Simulation summary

Al on Ga's site in Ga7AlP8 [F-43m] (site 24g at 0.0 0.25 0.25, in the growth that favours it most) was studied in r2SCAN with HSE06 band edges, where its formation energy with the Fermi level at midgap equals 0.00 eV.

A V_C center in C₁₆H₁₂N₂O₈ [P-1] (site 2i at 0.31 0.14 0.06, in equilibrium with the phases into which the crystal would decompose) was studied in r2SCAN+rVV10 with HSE06 band edges, where its formation energy with the Fermi level at midgap equals 0.33 eV.